DFT results

Crystal & Space group & Functional & Result \\
\hline
Hf$_{4}$AlSnC$_{2}$ & P-6m2 & r2SCAN meta-GGA & volume of the conventional unit cell 135.4 Å³; number of atoms in the cell 8 \\
PbZrTiSnO$_{6}$ & R3m & r2SCAN meta-GGA & volume of the conventional unit cell (hexagonal axes, Z = 3) 408.6 Å³ \\